First-principles data

DFT-PBEsol predicts that Hg4S3Se in No. 160 has a volume of the unit cell (hexagonal axes) of 628.7 Å³ and a number of atoms in the cell of 24.
DFT-r2SCAN gives InN3SiZn in No. 9 a volume of the unit cell of 284.3 Å³ and a number of formula units Z of 4.
DFT-PBEsol gives AsBa2GaSn in No. 11 a volume of the unit cell (10 atoms) of 344.3 Å³.
DFT-r2SCAN gives As2In5P2Sb in No. 5 a volume of the unit cell (20 atoms) of 570.3 Å³.
PET-OMat-S (machine-learned potential) gives KBiTi2O6 in P4/mmm a volume of the unit cell (10 atoms) of 121.5 Å³.
DFT-PBEsol predicts that AsNb4P3 in No. 43 has a volume of the unit cell of 1020 Å³ and a number of formula units Z of 8.
DFT-r2SCAN gives Al3Co in No. 12 a volume of the unit cell of 456.0 Å³ and a number of atoms in the cell of 32.
r2SCAN+rVV10 predicts that Ba3IrN3 in No. 176 has a volume of the unit cell of 313.3 Å³ and a number of formula units Z of 2.
DFT-PBE gives CGeRe2Y in No. 63 a volume of the unit cell of 325.0 Å³ and a number of atoms in the cell of 20.
r2SCAN+U+rVV10 predicts that Cl5MnSc in No. 15 has a volume of the unit cell of 737.8 Å³ and a number of formula units Z of 4.
PET-OMat-S (machine-learned potential) predicts that W2MoO9 in Cmmm has a volume of the unit cell of 371.9 Å³, a number of atoms in the cell of 24 and a volume per atom of 15.50 Å³.
DFT-PBEsol gives HfMoO8Ti2 in No. 65 a volume of the unit cell (24 atoms) of 265.3 Å³.
rev-vdW-DF2 predicts that HgF in I4/mmm has a volume of the unit cell of 152.3 Å³ and a number of atoms in the cell of 8.
GFN1-xTB (tight binding) gives NaCl-type AgCl a volume of the unit cell (8 atoms) of 173.7 Å³.
DFT-r2SCAN gives Ag10GaMg6 in No. 162 a volume of the unit cell of 308.0 Å³ and a number of atoms in the cell of 17.
DFT-PBEsol gives Hg2MgN4W in No. 121 a volume of the unit cell of 236.0 Å³ and a number of formula units Z of 2.
rigid-ion Morse (force field) predicts that Ca2CuFeO4 in P4/mmm (remark: doubtful: it relaxed to a cell whose proportions differ from the given one's by over 8%) has a volume of the unit cell of 89.78 Å³ and a number of atoms in the cell of 8.
DFT-PBEsol gives MgS2Te2Zn3 in No. 25 a volume of the unit cell of 194.0 Å³ and a number of formula units Z of 1.
DFT-r2SCAN predicts that Ba5Ga3PbZn2 in No. 187 has a volume of the unit cell of 350.7 Å³, a number of atoms in the cell of 11 and a volume per atom of 31.88 Å³.
MACE-MPA-0 (machine-learned potential) predicts that BaPb3Ti2Nb2O12 in I4mm has a volume of the unit cell of 548.1 Å³ and a number of atoms in the cell of 40.
DFT-PBEsol predicts that Ba2N2Os in No. 139 has a volume of the unit cell of 220.3 Å³ and a number of formula units Z of 2.
MACE-MPA-0 (machine-learned potential) gives BiLi7O6 in No. 146 a volume of the unit cell (hexagonal axes, Z = 3) of 433.1 Å³ and a volume per atom of 10.31 Å³.
DFT-r2SCAN gives Cs2Li2P2Se6 in No. 14 a volume of the unit cell of 724.6 Å³ and a number of atoms in the cell of 24.
PET-OMat-S (machine-learned potential) predicts that YMnPdGe2 in I-4m2 has a volume of the unit cell of 182.2 Å³, a number of formula units Z of 2 and a volume per atom of 18.22 Å³.
r2SCAN+rVV10 gives ferroelectric LiNbO3 in No. 161 a volume of the unit cell (hexagonal axes) of 313.8 Å³ and a number of formula units Z of 6.
HSEsol predicts that GeRb2Se4Zn in No. 121 has a volume of the unit cell (Z = 2) of 438.7 Å³ and a volume per atom of 27.42 Å³.
DFT-r2SCAN predicts that Ge3S14Y6 in No. 143 has a volume of the unit cell (23 atoms) of 493.3 Å³ and a volume per atom of 21.45 Å³.
DFT-PBE gives Si2Ti in No. 225 a volume of the unit cell of 212.1 Å³, a number of formula units Z of 4 and a volume per atom of 17.67 Å³.
r2SCAN+rVV10+SOC predicts that F2H18N2Pb6Pd in No. 12 has a volume of the unit cell of 884.2 Å³, a number of formula units Z of 2 and a volume per atom of 15.25 Å³.
DFT-r2SCAN predicts that Mo5Sc in No. 123 has a volume of the unit cell (6 atoms) of 98.57 Å³.
PET-OMat-S (machine-learned potential) gives tetragonal Mo2N a volume of the unit cell (Z = 4) of 144.6 Å³.
DFT-r2SCAN predicts that FePdSb4 in No. 10 has a volume of the unit cell (Z = 1) of 132.4 Å³.